Calculations on In5Ga2SbN8 in P3m1 with DFT-PBEsol yield a calculated band gap of 0.00 eV.
With DFT-HSE06, we obtain for Ga2BiAs in R3m a calculated band gap of 0.00 eV.
When unstrained MgSe (zincblende, F-43m) is measured, the band gap is 4.0 eV. Calculations on rocksalt MgSe in Fm-3m, cubic (-1% biaxial strain in the (001) plane) with SCAN0 yield a calculated band gap of 3.73 eV.
Calculations on NaAg2GaF6 in P2_1/c, monoclinic with DFT-r2SCAN yield a calculated band gap of 2.57 eV.
With DFT-HSE06, we obtain for Cs2KNiBr6 in P-3m1 a calculated band gap of 0.00 eV.
Calculations on TiMo3 in Cmcm with DFT-PBEsol yield a calculated band gap of 0.00 eV.
With DFT-r2SCAN, we obtain for PbBi4Ta2O11Te in Ima2, orthorhombic a calculated band gap of 0.67 eV.
Calculations on Y2NbIr4Ga3 in P-4m2, tetragonal with DFT-r2SCAN yield a calculated band gap of 0.00 eV.